Computed values

crystal & space group & method & density of states at the Fermi energy [per eV per atom] \\
\hline
Y5PtTe4 & I4/mmm & r2SCAN+rVV10 & 0.45 \\